Simulation summary

| crystal | space group | system | method | result |
|---|---|---|---|---|
| monoclinic AcBi3S6 | P2_1/m, monoclinic | antisite S on the Bi sublattice (SBi), 2e site (0.34, 0.25, 0.9) | DFT-HSE06 | E(+/−) - E_VBM 1.08 eV; E_CBM - E(+/−) 0.96 eV |
| tetragonal GeS2 (germanium disulfide) | P4_2/nmc, tetragonal | antisite S on the Ge sublattice (SGe) | DFT-HSE06 | E(−/2−) - E_VBM 1.64 eV; E_CBM - E(−/2−) 0.63 eV |
| wurtzite-stannite Cu2MgSiSe4 | - | antisite Si on the Mg sublattice (SiMg) | DFT-HSE06 | E(2+/+) - E_VBM 0.58 eV; E_CBM - E(2+/+) 1.60 eV; E(+/0) - E_VBM 0.70 eV; E_CBM - E(+/0) 1.48 eV; E(0/−) - E_VBM 2.00 eV; E_CBM - E(0/−) 0.18 eV |
| Ca(OH)Cl | P63mc | Mn on Ca's site | DD-RSH-CAM | E(2+/+) - E_VBM 0.86 eV; E_CBM - E(2+/+) 8.08 eV; E(+/0) - E_VBM 2.32 eV; E_CBM - E(+/0) 6.62 eV; E(0/3−) - E_VBM 8.52 eV; E_CBM - E(0/3−) 0.42 eV |